crystal & space group & functional & remark & result \\
\hline
Zr6InC & R-3 & r2SCAN & - & magnetic moment 1.06 μB per formula unit \\
MgY2CoO6 & R-3 & r2SCAN & other calculations of this phase find no net moment & magnetic moment 1.0 μB per formula unit \\
Sc$_{3}$YO$_{6}$ & Ia$\bar{3}$ & PBEsol & - & total magnetic moment 0.00 μB/formula unit \\
Fe$_{4}$WV & P$\bar{3}$m1 & r2SCAN & - & magnetic moment 7.28 μB per formula unit \\